{"compound": "Ba1 Gd1 K1 Mo3 O12", "space_group": "C2, No. 5", "method": "r2SCAN meta-GGA", "energy of formation [eV per atom]": -2.67}